Calculated properties

When α-tin monotelluride (at 300 K) is calculated with r²SCAN+rVV10 (remark: These force constants put the top of the spectrum at 143 cm⁻¹, where frozen waves give 133, so the fit is doubtful), the wavenumber below which modes carry 50% of the heat in a polycrystal with 100 nm grains is 58 1/cm and the wavenumber below which modes carry 90% of the heat in a polycrystal with 100 nm grains is 100 1/cm.
When InSi23 (space group Pm-3n) (at 600 K) is calculated with r²SCAN, the wavenumber below which modes carry 50% of the heat in a polycrystal with 100 nm grains is 119 1/cm and the wavenumber below which modes carry 90% of the heat in a polycrystal with 100 nm grains is 251 1/cm.
When La2ZrS5 (space group Pnma) (at 600 K) is calculated with r²SCAN, the wavenumber below which modes carry 50% of the heat in a polycrystal with 100 nm grains is 50 1/cm and the wavenumber below which modes carry 90% of the heat in a polycrystal with 100 nm grains is 146 1/cm.
When CaB4S7 (space group Pmn21) (at 600 K) is calculated with r²SCAN, the wavenumber below which modes carry 50% of the heat in a polycrystal with 100 nm grains is 230 1/cm and the wavenumber below which modes carry 90% of the heat in a polycrystal with 100 nm grains is 373 1/cm.
When monoclinic LaGeS3 (space group P2_1/c, no. 14) (at 600 K) is calculated with r²SCAN, the wavenumber below which modes carry 50% of the heat in a polycrystal with 100 nm grains is 39 1/cm and the wavenumber below which modes carry 90% of the heat in a polycrystal with 100 nm grains is 92 1/cm.
We ran r²SCAN on tetragonal TiHfSi2O8 (space group I-4m2, no. 119) (at 300 K) and found that its wavenumber below which modes carry 50% of the heat in a polycrystal with 100 nm grains is 116 1/cm and its wavenumber below which modes carry 90% of the heat in a polycrystal with 100 nm grains is 329 1/cm.
When MgBeSe2 (space group I-42d) (at 600 K) is calculated with r²SCAN, the wavenumber below which modes carry 50% of the heat in a polycrystal with 100 nm grains is 74 1/cm and the wavenumber below which modes carry 90% of the heat in a polycrystal with 100 nm grains is 147 1/cm.
When CaPbMnCl6 (space group P-31c) (at 300 K) is calculated with r²SCAN+U+rVV10, the wavenumber below which modes carry 50% of the heat in a polycrystal with 100 nm grains is 31 1/cm and the wavenumber below which modes carry 90% of the heat in a polycrystal with 100 nm grains is 155 1/cm.
When hexagonal Cs2Mo3O12Se (space group P6_3, no. 173) (at 600 K) is calculated with r²SCAN, the wavenumber below which modes carry 50% of the heat in a polycrystal with 100 nm grains is 68 1/cm and the wavenumber below which modes carry 90% of the heat in a polycrystal with 100 nm grains is 685 1/cm.
When monoclinic Zn2CdS3 (space group Cc, no. 9) (at 600 K) is calculated with r²SCAN, the wavenumber below which modes carry 50% of the heat in a polycrystal with 100 nm grains is 46 1/cm and the wavenumber below which modes carry 90% of the heat in a polycrystal with 100 nm grains is 125 1/cm.
We ran r²SCAN+U on rhombohedral MgMn2B2O6 (space group R-3, no. 148) (at 300 K) and found that its wavenumber below which modes carry 50% of the heat in a polycrystal with 100 nm grains is 88 1/cm and its wavenumber below which modes carry 90% of the heat in a polycrystal with 100 nm grains is 292 1/cm.
We ran r²SCAN on orthorhombic lithium orthoplumbate (space group Cmcm, no. 63) (at 300 K) and found that its wavenumber below which modes carry 50% of the heat in a polycrystal with 100 nm grains is 70 1/cm and its wavenumber below which modes carry 90% of the heat in a polycrystal with 100 nm grains is 307 1/cm.
We ran r²SCAN+U on trigonal TiMn2O6 (space group P-31m, no. 162) (at 300 K) and found that its wavenumber below which modes carry 50% of the heat in a polycrystal with 100 nm grains is 157 1/cm and its wavenumber below which modes carry 90% of the heat in a polycrystal with 100 nm grains is 357 1/cm.
We ran r²SCAN+U on monoclinic Fe4YLa3O12 (space group Pm, no. 6) (at 300 K) and found that its wavenumber below which modes carry 50% of the heat in a polycrystal with 100 nm grains is 69 1/cm and its wavenumber below which modes carry 90% of the heat in a polycrystal with 100 nm grains is 269 1/cm.
When tetragonal SnCa4S5 (space group I4, no. 79) (at 300 K) is calculated with r²SCAN, the wavenumber below which modes carry 50% of the heat in a polycrystal with 100 nm grains is 120 1/cm and the wavenumber below which modes carry 90% of the heat in a polycrystal with 100 nm grains is 230 1/cm.
When monoclinic BaKB5O9 (space group P2_1/c, no. 14) (at 300 K) is calculated with r²SCAN, the wavenumber below which modes carry 50% of the heat in a polycrystal with 100 nm grains is 62 1/cm and the wavenumber below which modes carry 90% of the heat in a polycrystal with 100 nm grains is 581 1/cm.
We ran r²SCAN+U on α-nickel diphosphate (space group P2_1/c, no. 14) (at 600 K) and found that its wavenumber below which modes carry 50% of the heat in a polycrystal with 100 nm grains is 75 1/cm and its wavenumber below which modes carry 90% of the heat in a polycrystal with 100 nm grains is 217 1/cm.
When tetragonal Ta2TiO6 (space group P4_2/mnm, no. 136) (at 300 K) is calculated with r²SCAN+U, the wavenumber below which modes carry 50% of the heat in a polycrystal with 100 nm grains is 94 1/cm and the wavenumber below which modes carry 90% of the heat in a polycrystal with 100 nm grains is 266 1/cm.
When rhombohedral InCdSbS (space group R3m, no. 160) (at 300 K) is calculated with r²SCAN+rVV10, the wavenumber below which modes carry 50% of the heat in a polycrystal with 100 nm grains is 39 1/cm and the wavenumber below which modes carry 90% of the heat in a polycrystal with 100 nm grains is 82 1/cm.
We ran r²SCAN on monoclinic Ca2N2F (space group C2/c, no. 15) (at 600 K) and found that its wavenumber below which modes carry 50% of the heat in a polycrystal with 100 nm grains is 97 1/cm and its wavenumber below which modes carry 90% of the heat in a polycrystal with 100 nm grains is 223 1/cm.
When rhombohedral IrCa3O6 (space group R-3, no. 148) (at 600 K) is calculated with r²SCAN, the wavenumber below which modes carry 50% of the heat in a polycrystal with 100 nm grains is 64 1/cm and the wavenumber below which modes carry 90% of the heat in a polycrystal with 100 nm grains is 188 1/cm.
When rhombohedral cadmium titanium oxide (at 600 K) is calculated with r²SCAN, the wavenumber below which modes carry 50% of the heat in a polycrystal with 100 nm grains is 66 1/cm and the wavenumber below which modes carry 90% of the heat in a polycrystal with 100 nm grains is 309 1/cm.
When rhombohedral nickel thiophosphate (space group R-3, no. 148) (at 300 K) is calculated with r²SCAN+rVV10, the wavenumber below which modes carry 50% of the heat in a polycrystal with 100 nm grains is 74 1/cm and the wavenumber below which modes carry 90% of the heat in a polycrystal with 100 nm grains is 135 1/cm.
We ran r²SCAN+U on tetragonal MnAs2O4 (space group P4_2/mbc, no. 135) (at 600 K) and found that its wavenumber below which modes carry 50% of the heat in a polycrystal with 100 nm grains is 57 1/cm and its wavenumber below which modes carry 90% of the heat in a polycrystal with 100 nm grains is 371 1/cm.
When Rb2NaMnO4 (space group P21/m) (at 300 K) is calculated with r²SCAN+U, the wavenumber below which modes carry 50% of the heat in a polycrystal with 100 nm grains is 47 1/cm and the wavenumber below which modes carry 90% of the heat in a polycrystal with 100 nm grains is 264 1/cm.
When monoclinic SnBeAsP (space group Cc, no. 9) (at 600 K) is calculated with r²SCAN, the wavenumber below which modes carry 50% of the heat in a polycrystal with 100 nm grains is 65 1/cm and the wavenumber below which modes carry 90% of the heat in a polycrystal with 100 nm grains is 152 1/cm.
When orthorhombic Fe2Mg3O7 (space group Cmc2_1, no. 36) (at 300 K) is calculated with r²SCAN+U, the wavenumber below which modes carry 50% of the heat in a polycrystal with 100 nm grains is 87 1/cm and the wavenumber below which modes carry 90% of the heat in a polycrystal with 100 nm grains is 324 1/cm.
When orthorhombic Cr3YBa2O7 (space group Pmmm, no. 47) (at 300 K) is calculated with r²SCAN+U, the wavenumber below which modes carry 50% of the heat in a polycrystal with 100 nm grains is 108 1/cm and the wavenumber below which modes carry 90% of the heat in a polycrystal with 100 nm grains is 363 1/cm.
We ran r²SCAN on monoclinic TiZrCa2O6 (space group P2_1/c, no. 14) (at 300 K) and found that its wavenumber below which modes carry 50% of the heat in a polycrystal with 100 nm grains is 100 1/cm and its wavenumber below which modes carry 90% of the heat in a polycrystal with 100 nm grains is 297 1/cm.
We ran r²SCAN on monoclinic MnCu2GeTe2S2 (space group C2, no. 5) (at 300 K) and found that its wavenumber below which modes carry 50% of the heat in a polycrystal with 100 nm grains is 42 1/cm and its wavenumber below which modes carry 90% of the heat in a polycrystal with 100 nm grains is 81 1/cm.
We ran r²SCAN on monoclinic V5RbS8 (space group Cm, no. 8) (at 300 K) and found that its wavenumber below which modes carry 50% of the heat in a polycrystal with 100 nm grains is 79 1/cm and its wavenumber below which modes carry 90% of the heat in a polycrystal with 100 nm grains is 171 1/cm.
We ran r²SCAN+U on β-chromic phosphate (space group Cmcm, no. 63) (at 300 K) and found that its wavenumber below which modes carry 50% of the heat in a polycrystal with 100 nm grains is 153 1/cm and its wavenumber below which modes carry 90% of the heat in a polycrystal with 100 nm grains is 309 1/cm.